a (11-20)-oriented Sc6WO12 surface (R-3, rhombohedral) (top layer Sc, then O, O, Sc and O) was studied in r2SCAN, where its outer atoms move out from slab middle (Sc) equals -0.35 Å. a (0001)-oriented C surface (P63/mmc, hexagonal) (top layer C, then C and C) was studied in r2SCAN+rVV10, where its outer atoms move out from slab middle (C) equals 0.00 Å.